Computed values

| Compound | Space group | Theory | Result |
|---|---|---|---|
| Y3Cu2Au | P-3m1 | r²SCAN | ρ × λ (worst axis) 15.4 ×10⁻¹⁶ Ω m² |
| ordered MgSn₀.₅Ge₀.₅P₂ | I-4, No. 82 | r²SCAN | rate of change of band-gap energy with temperature at 300 K -0.47 meV/K; band gap ZPR -96 meV; E_g(300 K) − E_g(static lattice) -190 meV; ΔE_g (0 K → 300 K) -94 meV; isotropic average of the electronic dielectric tensor 8.30 |